## Y2CoGeO6 (space group P21/c)
r²SCAN+U results
remark: without LO-TO splitting
highest optical phonon frequency at Γ: 678 1/cm